PET-MAD-S 1.6 (machine-learned potential) gives rock-salt LiH a unit-cell volume (8 atoms) of 64.07 Å³. rev-vdW-DF2 gives trigonal Ca2In2SeS4 in P-3m1, no. 164 a unit-cell volume (Z = 1) of 232.3 Å³. r2SCAN gives orthorhombic CoNi9 in Cmcm, no. 63 a unit-cell volume (Z = 4) of 424.8 Å³ and a volume per atom of 10.62 Å³. r2SCAN+rVV10 predicts that monoclinic In2GeSe4 in C2/m, no. 12 has a unit-cell volume (Z = 2) of 348.5 Å³ and a volume per atom of 24.89 Å³. r2SCAN+D3(BJ) predicts that trigonal NbW3S3Se5 in P3m1, no. 156 has a unit-cell volume of 238.1 Å³, a number of formula units Z of 1 and a volume per atom of 19.84 Å³. r2SCAN+rVV10 predicts that monoclinic AsTe3 in C2, no. 5 has a unit-cell volume of 475.8 Å³ and a number of formula units Z of 4. r2SCAN+rVV10 gives monoclinic IrWO5 in Cc, no. 9 a unit-cell volume (Z = 20) of 1583 Å³. PET-MAD-S 1.6 (machine-learned potential) predicts that trigonal Zr6N6TeS2 in P-31m, no. 162 has a unit-cell volume (Z = 1) of 230.5 Å³ and a volume per atom of 15.37 Å³.